DFT results

Task: estimate the r²SCAN result for hexagonal Zr5ZnSn3 (P63/mcm, hexagonal) (remark: metallic, and in good metals electrons carry most of the heat).
Answer: bulk over shear modulus 1.55, longitudinal sound speed 5.31 km/s, transverse sound speed 3.13 km/s, mean sound speed 3.47 km/s, Debye temperature 372 K and minimum lattice thermal conductivity 0.84 W/(m K)

Task: estimate the r²SCAN result for tetragonal La4Mg3Co (P4/mmm, tetragonal).
Answer: width of hyperbolic range 0.00 eV and mean interband ε2 from 800 to 2500 nm 36

Task: estimate the PBEsol result for monoclinic MoWSb3 (Cm, monoclinic).
Answer: theoretical band gap 0.00 eV

Q: What does r²SCAN give for Hf4AuC2Bi (P-6m2)?
A: The nearest neighbours (Hf–C) is 2.28 Å, the nearest neighbours (Hf–Au) is 2.93 Å and the nearest neighbours (Hf–Bi) is 3.09 Å.

Task: estimate the r2SCAN+U+rVV10 result for monoclinic TlVBr4 (C2/m, monoclinic).
Answer: hole mass (at 3° from c) 1.2 m_e, hole mass (along b) 4.8 m_e and hole mass (at 3° from the normal to the bc plane) 19 m_e

Q: What does DD-RSH-CAM with spin-orbit coupling give for rhombohedral Sr6BiAl(BO3)6 (R-3, rhombohedral)?
A: The theoretical band gap is 6.07 eV.

Task: estimate the r²SCAN result for orthorhombic Cu2ZnSiTe2S2 (Fmm2, orthorhombic).
Answer: shear modulus 31 GPa and Young's modulus 80 GPa

Q: What does LDA (VWN) give for orthorhombic TaW (Cmmm, orthorhombic)?
A: The density of states within about 0.2 eV of the Fermi level is 0.734 states/eV per atom, the mean Fermi velocity is 6.648 10⁵ m/s, the Drude plasma energy (mean over directions) is 7.873 eV and the resistivity times mean free path, ρλ (mean over directions) is 6.454 10⁻¹⁶ Ω m².

Task: estimate the r²SCAN result for tetragonal YAuGa3 (I4mm, tetragonal).
Answer: electrons per atom (filled shells, Y 4d) 2.0, band centre from the Fermi level (filled shells, Y 4d) -2.67 eV, electrons per atom (filled shells, Au 5d) 9.5, band centre from the Fermi level (filled shells, Au 5d) -5.73 eV, electrons per atom (filled shells, Ga 4s) 1.1 and band centre from the Fermi level (filled shells, Ga 4s) -7.07 eV

Task: estimate the r²SCAN result for orthorhombic YMnFe (Imma, orthorhombic).
Answer: states at the Fermi level per eV per atom of its element (Y 4d) 1.05, states at the Fermi level per eV per atom of its element (Mn 3d) 0.69 and states at the Fermi level per eV per atom of its element (Fe 3d) 1.09

Task: estimate the r²SCAN result for tetragonal La2MnPd3Sb4 (P-4m2, tetragonal).
Answer: resistivity times mean free path along worst axis 307 ×10⁻¹⁶ Ω m²

Q: What does HSE06 give for the (-112) surface of triclinic AgBiFe2O6(O2) (P1, triclinic) (Ag-terminated, with O beneath, from the bulk band edges)?
A: The surface ionization energy is 6.47 eV.

Task: estimate the r2SCAN+rVV10 result for monoclinic MgSn2Bi (P21/m, monoclinic).
Answer: resistivity times mean free path along worst axis 30.7 ×10⁻¹⁶ Ω m²

Q: What does r²SCAN give for rhombohedral BaLa3(BO3)4 (R32, rhombohedral)?
A: The formation energy is -3.07 eV/atom.

Task: estimate the r2SCAN+rVV10 result for Si0.76B0.24OxNy glass (N/(N+O) = 0.4) (remark: a learned potential made the glass).
Answer: electronic dielectric constant 2.73 and static dielectric constant 5.03

Task: estimate the HSE06 result for tetragonal Cd2AuGaTe4 (I-42m, tetragonal).
Answer: theoretical least direct gap 0.88 eV